Calculated properties

crystal & symmetry & case & method & remark & surface ionisation energy by G0W0 [eV] & surface electron affinity by G0W0 [eV] \\
\hline
KHoTe$_{4}$(001) & No. 125 & atoms: as cut & band alignment in G0W0 (on r²SCAN's bands) & 4f levels left out & 1.60 & 0.65 \\